First-principles data

[DFT (PBEsol)] ZrBaS3 [R-3c, No. 167] (remark: doubtful): ε∞ (isotropic average) = 10.44, isotropically averaged refractive index n(λ → ∞) = 3.231